We ran r2SCAN meta-GGA on MgRh4Sn6 (I-42m, #121) and found that its stiffness coefficient c11 is 203 GPa, its stiffness coefficient c12 is 71.0 GPa, its stiffness coefficient c13 is 75.7 GPa, its stiffness coefficient c33 is 211 GPa, its stiffness coefficient c44 is 60.0 GPa and its stiffness coefficient c66 is 38.1 GPa.